First-principles data

Compound, Space group, System, experiment, Theory, "Minimum optical mode frequency at Γ from a machine-learning force field (MLFF, imaginary modes negative) [cm-1]", Maximum phonon frequency at Γ from a machine-learned interatomic potential (no NAC) [cm-1], Minimum phonon frequency over cell-doubling q-points with a machine-learned interatomic potential (negative values denote imaginary frequencies) [cm-1], "Wavenumber of the largest imaginary mode from a machine-learned force field (written as negative, 0 if absent) [cm-1]", Phonon ω_max (MLIP) [cm-1], Mean phonon frequency ⟨ω⟩ (MLIP) [cm-1]
titanium dioxide, "P4_2/mnm, #136", -, "highest zone-centre phonon 826 cm⁻¹ (rutile, Raman-active B2g mode)", "a learned potential, harmonic, on a structure that the potential relaxed and DFT didn't", 28, 829, 42, 0, 873, 383
B1 Li1 Mg1 N2, "I-4m2, #119", -, -, "a learned potential, harmonic, on a structure that the potential relaxed and DFT didn't", 262, 1717, 67, 0, 1902, 539
As24 Cr1 Sb7 Te48, "Cm, #8", -, -, "a learned potential, harmonic, on a structure that the potential relaxed and DFT didn't", 19, 234, 8, 0, 234, 107
Y2MoN3, C2/m, -, -, "PET-MAD, harmonic, on a structure that the potential relaxed and DFT didn't", 123, 835, 60, 0, 837, 312
Be1 S3 Zn2, "Cmc2_1, #36", element: Be, -, "a learned potential, harmonic, on a structure that the potential relaxed and DFT didn't", 84, 562, 68, 0, 605, 280
W2Au3P5, Pmn21, -, -, "PET-MAD, harmonic, on a structure that the potential relaxed and DFT didn't", 9, 553, 4, 0, 553, 217